Computed values

* Sn2Rh2La (P4/nmm): PBEsol with spin–orbit coupling superconducting gap Δ 0.26 meV, relative spread of the superconducting gap 45 %, London magnetic penetration depth 66 nm, coherence length ξ 210 nm, γ (with electron-phonon mass enhancement) 13 mJ/(K² mol of formula units), density of states at the Fermi level for both spins 0.69 per eV per atom
* WMoO4 (P-1), temperature: 300, mass of: W, mass: 96.0: Boltzmann equation in the hybrid HSE06, with W's mass set to 96 (remark: without scattering by spins) lattice thermal conductivity along the b axis at 300 K from the Boltzmann transport equation in HSE06 with the atomic mass of one element changed 32.62 W/mK, lattice thermal conductivity along the c axis at 300 K (BTE, HSE06) with the atomic mass of one element altered 40.48 W/mK